Formula  Symmetry  Case  Method  Remark  Result
Ca3Ni2  R-3  -  r²SCAN  -  hyperbolic spectral bandwidth Δ(ħω) 0.00 eV; average interband ε₂ between 800 and 2500 nm 34
Pt₂Mg₃Ag₃  R-3m  2/2 SL  PBEsol  -  volume 16 Å³/atom
CsV2Cl6  C2/m  -  r2SCAN+U+rVV10  -  calculated energy gap for the semiconducting spin direction 5.25 eV
HfO₂-SiO₂-Al₂O₃ glass (26.2 mol% SiO₂ and 4.7 mol% Al₂O₃, balance HfO₂)  -  -  r2SCAN+rVV10  a learned potential made the glass  harmonic lattice specific heat CV at 500 K 0.400 kJ/(kg K); harmonic lattice specific heat CV at 600 K 0.417 kJ/(kg K)
Np(PO4)F  C2/m  -  HSE06  -  calculated lowest direct bandgap 3.73 eV
SrO3  Aea2  -  r²SCAN  -  average Bader volume of Sr 16.9 Å3; average Bader volume of O 13.4 Å3
C14 Laves phase ZrTc₂  -  spin-orbit: if heavy  r2SCAN with the coupling to phonons  -  r2SCAN electronic specific heat coefficient γ, including any spin-orbit correction 13.37 mJ/(mol K²)
Ni₅GaP  P4/mmm  -0.8% (100) biaxial strain  r2SCAN+rVV10  -  volume 11 Å³/atom
Cs₃Ge₂Br₃Cl₄  Imm2  -  r2SCAN+rVV10  -  number of electrons in occupied 5p states per Cs atom 6.0; Cs 5p-band center vs. VBM (occupied states) -8.47 eV; number of electrons in occupied 4s states per Ge atom 1.9; Ge 4s-band center vs. VBM (occupied states) -6.85 eV; number of electrons in occupied 4p states per Ge atom 1.7; number of electrons in occupied 4p states per Br atom 5.5
PdPt₆Zn₅  Immm  -  r²SCAN  -  partial DOS of Pd 4d states at EF per eV and Pd atom 0.55; partial DOS of Pt 5d states at EF per eV and Pt atom 0.30; partial DOS of Zn 3d states at EF per eV and Zn atom 0.010
Ta₁₄NbMo  Cmmm  -  r²SCAN  -  bare intraband plasma frequency ħω_p 6.65 eV; lowest bare plasma energy over all polarisations 5.58 eV; lowest plasmon excitation energy 22.17 eV; plasmonic figure of merit −ε′/ε″ at 633 nm 0.33; fraction of incident sunlight absorbed by an opaque specimen 32 %; daylight transmittance of a 10 nm film 37 %
Mg4Ag5Zn  P4/mmm  -  r²SCAN  -  main component Vzz of the EFG tensor at Zn -0.63 ×10²¹ V/m²; Zn quadrupolar asymmetry parameter ηQ 0.00; magnitude of the Zn quadrupole coupling constant 1.86 MHz; frequency of the uppermost Zn NQR line 0.559 MHz
Zr₂AsTe  P6₃/mmc  -  r²SCAN  -  average interband ε₂ between 800 and 2500 nm 28
Ba₃(PO₄)₂ (tribarium phosphate)  R-3m  Eu_Ba, 3a site at (0, 0, 0)  r2SCAN with HSE06 band edges  -  donor level (1+/0) above Ev 2.51 eV; donor level (1+/0) below Ec 4.49 eV
La₂PtZn  P2₁/m  -  r²SCAN  -  number of electrons in occupied 3d states per Zn atom 9.9; centroid of the occupied Zn 3d PDOS (EF = 0) -7.42 eV
C₄H₄O₂N₂  P2₁/c  -  r2SCAN+rVV10  -  number of electrons in occupied 2p states per N atom 2.2; N 2p-band center vs. VBM (occupied states) -7.25 eV
HfCrNb2C4  C2/m  on the lattice of TiCrNb2C4  PBEsol  -  density of states within about 0.2 eV of the Fermi energy 0.399 states/eV per atom; spin polarization near the Fermi level 16.42 %; largest atomic spin magnetic moment 1.531 μ_B
ScRh₃Ga₂  Cmmm  -  r²SCAN  -  main component Vzz of the EFG tensor at Sc -0.36 ×10²¹ V/m²; Sc quadrupolar asymmetry parameter ηQ 0.36; magnitude of the Sc quadrupole coupling constant 1.94 MHz; frequency of the uppermost Sc NQR line 0.410 MHz; main component Vzz of the EFG tensor at Ga 1.24 ×10²¹ V/m²; Ga quadrupolar asymmetry parameter ηQ 0.53
C₁₄H₄₀Si₆  P-1  -  r2SCAN+rVV10  -  volume 9 Å³/atom
Ta₂CrIr  P4/mmm  -3.6% (001) biaxial strain  LDA  -  volume 14 Å³/atom
Na₂CuMnO₄  P2/m  -  HSE06  -  calculated lowest direct bandgap 1.98 eV
EuAl₃(BO₃)₄ (europium aluminium borate)  C2  600 K  r²SCAN  -  phonon frequency below which 50% of the heat is carried 156 1/cm; phonon frequency below which 90% of the heat is carried 425 1/cm
C₃H₁₁N₆O₃PS₂  P-1  -  r2SCAN+rVV10  -  bulk modulus B0 18 GPa
Ca3Al4Si6  P-3m1  -  r2SCAN with the coupling to phonons  -  γ (r2SCAN) 4.76 mJ/(mol K²)